Ag₃Mn(NO₃)F₆ in P1 was studied in DFT-r2SCAN (remark: the magnetic order is undecided), where its net moment equals 3.00 μB/formula unit.
Sc₂CdN in P6₃/mmc was studied in DFT-r2SCAN, where its net moment equals 0.00 μB/formula unit.
Within DFT-r2SCAN, Zr2Ir2SbAs in P-4m2 is found to have a net moment of 0.00 μB/formula unit.
Within PBE+U, Mg₃Mn₃CoO₈ in C2/m (remark: another spin order may be lower) is found to have a net moment of 4.11 μB/formula unit.
Ti4MoCu3 in P4/mmm was studied in HSE12s (remark: other calculations of this phase find no net moment), where its net moment equals 2.91 μB/formula unit.
W(PO4)N in Cmc21 was studied in DFT-r2SCAN, where its net moment equals 0.00 μB/formula unit.
Ga₅RuO₄ in P1̄ was studied in DFT-r2SCAN, where its net moment equals 0.00 μB/formula unit.
TcAs₂ in Im3̄m was studied in r2SCAN+rVV10, where its net moment equals 0.00 μB/formula unit.
Within DFT-r2SCAN, Cu2O3 in Cmmm is found to have a net moment of 1.41 μB/formula unit.
Pb₃SnSe₃I₂ in R3m was studied in r2SCAN+rVV10, where its net moment equals 0.00 μB/formula unit.
Within r2SCANh, Mg4Ti5SnO16 in Cm is found to have a net moment of 0.00 μB/formula unit.
Within DFT-r2SCAN, Sb₂RuFeO₆ in Cm (remark: another spin order may be lower) is found to have a net moment of 6.0 μB/formula unit.
Within DFT-r2SCAN, SnPO₃F (stannous monofluorophosphate) in R3 is found to have a net moment of 0.00 μB/formula unit.
Mn₂FeCoP₄ in I4̄ was studied in WC (remark: another spin order may be lower), where its net moment equals 2.26 μB/formula unit.
RuCoSi in P4/nmm was studied in DFT (LDA), where its net moment equals 0.00 μB/formula unit.
WCo5Pt6 in Cmmm was studied in DFT-PBEsol, where its net moment equals 8.84 μB/formula unit.
Within DFT-HSE06, MnAlPb in Pnma (remark: another spin order may be lower) is found to have a net moment of 4.06 μB/formula unit.
Zr₁₅AlSi₁₆ in C2 was studied in DFT-r2SCAN, where its net moment equals 0.00 μB/formula unit.
Within DFT-r2SCAN, MnPd₂Pt₉ in P4/mmm is found to have a net moment of 5.18 μB/formula unit.
BiCrO₃ (bismuth chromite) in R3̄c was studied in PBE0 (remark: not the ground state), where its net moment equals 3.0 μB/formula unit.
Within HSE03, MnPdCuGe₂ in I4̄m2 (remark: another spin order may be lower) is found to have a net moment of 4.0 μB/formula unit.
Within DFT-r2SCAN, hexagonal nickel monoselenide is found to have a net moment of 0.00 μB/formula unit.
Mn2Fe2Pt3 in Imm2 was studied in DFT-r2SCAN (remark: doubtful: it relaxed to a cell whose proportions differ from the given one's by over 8%; another spin order may be lower), where its net moment equals 14.37 μB/formula unit.
Cs₂SnSb₂ in Ibam was studied in r2SCAN+rVV10, where its net moment equals 0.00 μB/formula unit.